We ran r²SCAN on TiCrAg in P4/nmm, tetragonal and found that its density of electronic states at εF is 0.29 per eV per atom.
We ran r²SCAN on Y6Cu5Ga in Cmmm, orthorhombic and found that its density of electronic states at εF is 0.52 per eV per atom.